1. Zn5SeS4 [I-4]: G₀W₀@r2SCAN G0W0 Fermi surface complexity factor for electrons 1, m$_{e}$* (G0W0, lightest direction) 0.19 m_0, maximum eigenvalue of the G0W0 electron effective mass tensor 0.19 m_0, assured Fermi surface complexity factor for electrons from G0W0 1, assured m*$_{DOS}$,e (G₀W₀) 0.18 m_0